[r²SCAN] AgTaF6 (R-3): nearest neighbours (Ta–F) = 1.91 Å, nearest neighbours (Ag–F) = 2.45 Å
[r²SCAN] orthorhombic NpBaK2O5 (Immm): nearest neighbours (Np–O) = 2.02 Å, nearest neighbours (K–O) = 2.66 Å, nearest neighbours (Ba–O) = 2.99 Å
[r²SCAN+U+rVV10] cubic FeNa6Br2Cl6 (Fm-3m): nearest neighbours (Fe–Cl) = 2.53 Å, nearest neighbours (Na–Br) = 2.82 Å
[r²SCAN+rVV10] monoclinic CeRb3Sb2Te6 (C2/m): nearest neighbours (Sb–Te) = 3.10 Å, nearest neighbours (Ce–Te) = 3.20 Å, nearest neighbours (Rb–Te) = 3.59 Å